* orthorhombic N4 Nb1 Ti1 Zr2 [Cmmm]: DFT-PBEsol volume of the unit cell 174.4 Å³, number of atoms in the cell 16
* trigonal Si1 Sn1 [P3m1]: r2SCAN+rVV10 volume of the unit cell 161.5 Å³, number of formula units Z 3